{"compound": "double perovskite strontium copper tellurate", "method": "r2SCAN+U+rVV10", "E_f [eV/atom]": -2.14}
{"compound": "cubic antiperovskite Sr3SiO", "method": "LDA", "softest optical mode frequency at q = 0 (negative if unstable) [cm-1]": 67.35}
{"compound": "Y5Mg3", "space_group": "P4/mmm", "method": "r2SCAN", "shear modulus [GPa]": 26.3, "elastic modulus (E) [GPa]": 65.4, "lateral contraction ratio ν": 0.24, "crystallographic density Dx [g/cm³]": 3.65, "hydrostatic bulk modulus [GPa]": 42.7, "universal elastic anisotropy (AU)": 2.5}
{"compound": "RhZn4", "space_group": "I4/m", "method": "r2SCAN", "average volume of rhodium atoms by Bader partitioning [Å3]": 17.7, "average volume of zinc atoms by Bader partitioning [Å3]": 12.6}
{"compound": "FeBeSi", "space_group": "Fdd2", "method": "r2SCAN", "electric field gradient Vzz at Si [×10²¹ V/m²]": -3.07, "asymmetry parameter of the electric field gradient at Si": 0.27}
{"compound": "hexagonal tungsten mononitride (0001) on β-Lu2Si2O7(110)", "method": "r2SCAN+rVV10", "shortest distance across the interface [Å]": 2.06, "dipole potential step across the interface [eV]": 1.74}
{"compound": "Fe3Ni2Al5(11-20)", "space_group": "R-3m", "method": "RPBE", "RPBE adsorption energy of N [eV]": -1.24}
{"compound": "LaNiIn", "space_group": "P-62m", "method": "r2SCAN", "rms atomic displacement of lanthanum per Cartesian direction at 0 K [Å]": 0.039, "rms atomic displacement of nickel per Cartesian direction at 0 K [Å]": 0.054, "rms atomic displacement of indium per Cartesian direction at 0 K [Å]": 0.040}
{"compound": "NbW3", "space_group": "P4/mmm", "method": "MACE-MPA-0 (machine-learned potential)", "Hill-averaged shear modulus GH [GPa]": 123.4, "VRH Young's modulus [GPa]": 328.1, "single-crystal elastic constant C11 [GPa]": 549.0, "single-crystal elastic constant C12 [GPa]": 210.6, "single-crystal elastic constant C13 [GPa]": 209.0, "single-crystal elastic constant C33 [GPa]": 539.5}
{"compound": "Sr2NiPtO6", "space_group": "Cm", "method": "r2SCAN+U", "Pt–O nearest-neighbor distance [Å]": 1.94, "Ni–O nearest-neighbor distance [Å]": 2.02, "Sr–O nearest-neighbor distance [Å]": 2.47}
{"compound": "ordered CdS0.25Te0.75", "space_group": "Amm2", "method": "PBEsol", "atomic volume [Å³ per atom]": 31.6}
{"compound": "CsFe(SeO4)2", "space_group": "P-3m1", "method": "r2SCAN+U", "theoretical lowest direct bandgap [eV]": 2.47}
{"compound": "Pb3Te2Br2", "space_group": "C2/m", "system": "(001) plane strained biaxially by +1.5%, remaining dimensions unchanged", "method": "PET-MAD-S 1.6 (machine-learned potential)", "E_strained − E_unstrained [meV/atom]": 2.408, "⟨σ∥⟩ (tension positive) [GPa]": 0.652}
{"compound": "ZrTi4Te8", "space_group": "R-3m", "method": "r2SCAN+rVV10", "mean Bader effective charge QB of Zr [e]": 1.70, "mean Bader effective charge QB of Ti [e]": 1.43, "mean Bader effective charge QB of Te [e]": -0.93}
{"compound": "TaVO4(110)", "space_group": "C2/m", "system": "O termination above O and V, from the bulk band edges", "method": "HSE06", "surface IP [eV]": 6.29}
{"compound": "1T-HfS2", "space_group": "P-3m1", "system": "electrons", "method": "r2SCAN + spin-orbit coupling", "remark": "The undoped crystal's own electrons and holes change the coefficient by 10 μV/K or more up to 10¹⁸ per cm³ at 900 K, and the second set's often at heavier doping and lower temperature too. Those values hang on the gap, and on giving electrons and holes the same relaxation time. r2SCAN usually makes a gap too narrow. HSE06 gives these bands a gap of 1.84 eV", "(S²σ/τ)_max at room temperature subject to abs(S) ≥ 100 μV/K [×10¹⁰ W/(m K² s)]": 28}
{"compound": "Na5WSbSe8", "space_group": "I-4m2", "method": "HSE06", "theoretical bandgap energy [eV]": 2.05}
{"compound": "TaMoB(001)", "space_group": "Cmcm", "system": "6.3 Å slab", "method": "PBEsol", "theoretical bandgap energy [eV]": 0.00}
{"compound": "YPdAu4", "space_group": "Cmcm", "method": "HISS", "theoretical bandgap energy [eV]": 0.00}
{"compound": "cubic silicon(111)/rhombohedral RbTmO2(10-14) interface", "method": "r2SCAN+rVV10 with HSE06 band edges", "remark": "4f levels left out", "VBO (Si relative to RbTmO2) [eV]": 2.29, "CBO (Si relative to RbTmO2) [eV]": -1.71}
{"compound": "Sr4Pd3Ag", "space_group": "Pmm2", "method": "r2SCAN", "elastic constant C11 [GPa]": 58.7, "elastic constant C12 [GPa]": 31.2, "elastic constant C13 [GPa]": 24.9, "elastic constant C22 [GPa]": 62.1, "elastic constant C23 [GPa]": 33.1, "elastic constant C33 [GPa]": 59.1}
{"compound": "B1 erbium arsenide", "system": "mobile holes (h⁺)", "method": "r2SCAN + spin-orbit coupling", "remark": "The undoped crystal's own electrons and holes change the coefficient by 10 μV/K or more up to 10²⁰ per cm³ at 300 K, up to 10²¹ at 600 K and up to 10²¹ at 900 K, and the second set's often at heavier doping and lower temperature too. Those values, of which some even have their sign reversed, hang on the overlap, and on giving electrons and holes the same relaxation time. r2SCAN can close a real gap. In the DFT code and without spin-orbit coupling, HSE06 gives these bands no gap", "900 K Seebeck coefficient when doped to 1e+18 carriers per cubic centimeter [uV/K]": -19, "900 K Seebeck coefficient when doped to 1e+19 carriers per cubic centimeter [uV/K]": -19, "900 K Seebeck coefficient when doped to 1e+20 carriers per cubic centimeter [uV/K]": -15, "900 K Seebeck coefficient when doped to 1e+21 carriers per cubic centimeter [uV/K]": 27}
{"compound": "La12Cr5C15", "space_group": "P-62m", "method": "r2SCAN", "D(EF) [per eV per atom]": 0.19}
{"compound": "Ta2Ru3(110)", "space_group": "I4/mmm", "system": "6.7 Å slab", "method": "LDA", "remark": "doubtful: it includes the strain energy of another functional's geometry", "surface energy per unit area [J m⁻²]": 2.96}
{"compound": "SrGaSn", "space_group": "P63/mmc", "method": "r2SCAN", "crystallographic density Dx [g/cm³]": 5.38, "decomposition energy (negative if stable) [meV/atom]": -15, "energy of cohesion [eV/atom]": 3.27, "electronic DOS g(EF) [per eV per atom]": 0.17}
{"compound": "TaCu3Po4", "space_group": "P-43m", "method": "r2SCAN shifted to the HSE06 gap + spin-orbit coupling", "refractive index n (λ → ∞)": 3.25, "high-frequency relative permittivity": 10.6, "n at 589 nm": 4.51, "photon energy at which the direct absorption coefficient reaches 1 μm⁻¹ [eV]": 1.65, "theoretical onset–gap separation (E_onset − E_gap) [eV]": 0.57, "photon energy at which the direct absorption coefficient reaches 10 μm⁻¹ [eV]": 2.04}
{"compound": "LaScZnAl", "space_group": "F-43m", "method": "r2SCAN", "E_f [eV/atom]": -0.34}
{"compound": "LaAl4Am3O12", "space_group": "C2", "method": "r2SCAN shifted to the HSE06 gap", "photon energy at which the direct absorption coefficient reaches 1 μm⁻¹ [eV]": 2.98, "theoretical onset–gap separation (E_onset − E_gap) [eV]": 0.28, "photon energy at which the direct absorption coefficient reaches 10 μm⁻¹ [eV]": 3.07, "α at 589 nm (direct transitions only) [per μm]": 0.00, "ideal solar cell efficiency η (thickness L = 0.5 μm, direct absorption) [%]": 4.3}
{"compound": "cubic chromium nitride (100) on orthorhombic YCuS2(100)", "method": "r2SCAN+rVV10", "work of separation [J m⁻²]": 0.85, "shortest distance across the interface [Å]": 2.34, "dipole potential step across the interface [eV]": -1.03}
{"compound": "thortveitite-type indium disilicate (110) on cubic silicon(111)", "method": "r2SCAN+rVV10", "work of separation [J m⁻²]": 2.34, "shortest distance across the interface [Å]": 1.69, "dipole potential step across the interface [eV]": -0.412}
{"compound": "LaIr2Zn5", "space_group": "Immm", "method": "r2SCAN", "shear modulus [GPa]": 31.0, "elastic modulus (E) [GPa]": 81.8, "lateral contraction ratio ν": 0.32, "crystallographic density Dx [g/cm³]": 9.85, "hydrostatic bulk modulus [GPa]": 76.1, "universal elastic anisotropy (AU)": 0.74}
{"compound": "Bi7Ta3O18", "space_group": "P1", "method": "r2SCAN", "shear modulus [GPa]": 49, "elastic modulus (E) [GPa]": 122}